{"compound": "Cu₂Au₈Sn", "space_group": "Cmmm", "method": "r2SCAN meta-GGA", "3d orbital population per Cu atom (occupied states)": 9.8, "occupied Cu 3d band center relative to the Fermi level [eV]": -2.55, "5d orbital population per Au atom (occupied states)": 9.7, "occupied Au 5d band center relative to the Fermi level [eV]": -4.51, "5s orbital population per Sn atom (occupied states)": 1.6, "occupied Sn 5s band center relative to the Fermi level [eV]": -7.76}
{"compound": "ScMgGe", "space_group": "Pnma", "method": "r2SCAN meta-GGA", "3d orbital population per Sc atom (occupied states)": 2.0, "occupied Sc 3d band center relative to the Fermi level [eV]": -1.73, "4s orbital population per Ge atom (occupied states)": 1.6, "occupied Ge 4s band center relative to the Fermi level [eV]": -9.08, "4p orbital population per Ge atom (occupied states)": 3.9, "occupied Ge 4p band center relative to the Fermi level [eV]": -2.84}
{"compound": "Rb₂NiVS₄", "space_group": "Fddd", "method": "r²SCAN+rVV10", "3p orbital population per S atom (occupied states)": 4.8, "centre of gravity of the occupied S 3p states with respect to the top of the valence band [eV]": -3.21}
{"compound": "YCuSnSe₃", "space_group": "P2₁/m", "method": "r²SCAN+rVV10", "4d orbital population per Y atom (occupied states)": 1.9, "3d orbital population per Cu atom (occupied states)": 9.8, "centre of gravity of the occupied Cu 3d states with respect to the top of the valence band [eV]": -2.11, "5s orbital population per Sn atom (occupied states)": 1.9, "centre of gravity of the occupied Sn 5s states with respect to the top of the valence band [eV]": -5.95, "5p orbital population per Sn atom (occupied states)": 1.6}